MgLa2InN (P4/mmm)
functional: r2SCAN-L
volume of the unit cell: 119.4 Å³
number of formula units Z: 1
volume per atom: 23.87 Å³

ZnSnAs2 (R3m)
functional: PBEsol+D3(BJ)
unit cell volume (hexagonal axes): 289.3 Å³
number of formula units Z: 3